With r²SCAN, we obtain for MgYPtGe2 (space group I-4m2) a cell volume (10 atoms) of 186.6 Å³.
Calculations on MoMg₃O₆ (space group R-3) with r²SCAN+U yield a unit cell volume (hexagonal axes, 60 atoms) of 649.2 Å³.